With PBE, we obtain for the (Cu, Mg)-codoped Σ5(310) GB in Al a GB energy of -0.120 J/m2, a work of separation (WoS) of 1.90 J/m2, a solute segregation energy of -0.467 eV per solute and a ΔE_seg of the most weakly bound solute of -0.441 eV.